{"formula": "Ag1 Rb1 S4 Y2", "sg": "Cmcm", "xc": "HSE06", "computed E_gap [eV]": 2.26}
{"formula": "Ag1 Cs2 H6 Rh1", "sg": "P-3m1", "xc": "evGW0@r2SCAN", "computed E_gap [eV]": 4.70}
{"formula": "As4 Cu2 Ge1 Sn1", "sg": "I-4", "xc": "HSE06", "computed E_gap [eV]": 0.00}
{"formula": "Ag1 Al1 Te3 Zn1", "sg": "P1", "xc": "HSE06", "computed E_gap [eV]": 1.51}
{"formula": "Mg2 Pb1 Sn2 Te5", "sg": "I4mm", "case": "ε_[110] = +3%, uniaxial", "xc": "TPSS", "computed E_gap [eV]": 0.63}
{"formula": "Ir1 Se4 Sn1", "sg": "C2/m", "case": "(100) in-plane biaxial strain of +1.6%, no out-of-plane cell relaxation", "xc": "HSE06+D3(BJ)", "computed E_gap [eV]": 0.00}
{"formula": "Mo1 Ru1 Ti2", "sg": "Fm-3m", "xc": "HSE06", "computed E_gap [eV]": 0.00}
{"formula": "Cs2Pd3USe6", "sg": "Fmmm", "xc": "HSE06", "computed E_gap [eV]": 1.58}
{"formula": "Cu1 Pt1 Ru1 Si1", "sg": "F-43m", "xc": "r2SCAN", "computed E_gap [eV]": 0.00}
{"formula": "Bi1 Ge1 La1", "sg": "Cmcm", "xc": "r2SCAN", "computed E_gap [eV]": 0.00}
{"formula": "PtxW1−xSe2 (x = 0.762)", "sg": "P-3m1", "case": "random substitutional alloy", "xc": "HSE06", "computed E_gap [eV]": 0.63}
{"formula": "Nb2IrZn", "sg": "Pmmm", "xc": "r2SCAN", "computed E_gap [eV]": 0.00}
{"formula": "Ba5 In1", "sg": "P4/mmm", "case": "ε_biax = +2.4% in the (100) plane", "xc": "r2SCAN+SOC", "computed E_gap [eV]": 0.00}
{"formula": "CaAl2Si2-type BaMg2As2", "xc": "HSE06", "computed E_gap [eV]": 1.67}
{"formula": "Hg1 K2 Si1 Te4", "sg": "I-42m", "case": "ε_[001] = -0.75%, uniaxial", "xc": "MVS", "computed E_gap [eV]": 1.61}
{"formula": "ZnPtF5", "sg": "C2/c", "xc": "r2SCAN", "computed E_gap [eV]": 1.38}
{"formula": "Ac5 O12 Ru2", "sg": "C2/m", "xc": "HSE06", "computed E_gap [eV]": 1.77}
{"formula": "Co1 Ir1 Si2 V2", "sg": "P-4m2", "xc": "PBEsol", "computed E_gap [eV]": 0.19}
{"formula": "Cs(Cl2)(NO3)2", "sg": "P-1", "xc": "HSE06", "computed E_gap [eV]": 0.00}
{"formula": "Al1 Ga1 S1 Se1 Te1", "sg": "P1", "xc": "r2SCAN", "computed E_gap [eV]": 2.42}
{"formula": "Mg1 O8 Ru2", "sg": "P1", "xc": "r2SCAN+rVV10", "computed E_gap [eV]": 0.15}
{"formula": "Ba2HfMoO6", "sg": "I4/mmm", "xc": "HSE06", "computed E_gap [eV]": 0.92}
{"formula": "orthorhombic SiS2", "sg": "Ibam", "xc": "HSE06", "computed E_gap [eV]": 3.84}
{"formula": "RhCo2Ru2Al5", "sg": "P4/mmm", "xc": "PBEsol", "computed E_gap [eV]": 0.00}